Calculated properties

Task: estimate the DFT-PBEsol result for BaSrCa₂O₂Se₂ (space group P3m1).
Answer: formation energy -2.30 eV/atom

Task: estimate the DFT-PBEsol result for Ag2CdGeTe3S (space group P1) (P1 order with 50% unlike pairs).
Answer: formation energy -0.15 eV/atom

Q: What does r²SCAN+rVV10 give for Rb4Pr3BiS8 (space group R-3m)?
A: The formation energy is -1.82 eV/atom.

Q: What does RPA@r²SCAN give for fluorite-type CuAl₂?
A: The formation energy is -0.18 eV/atom.
Experimentally, CuAl2 (I4/mcm) has a formation enthalpy of -9.75 kcal/mol (298 K).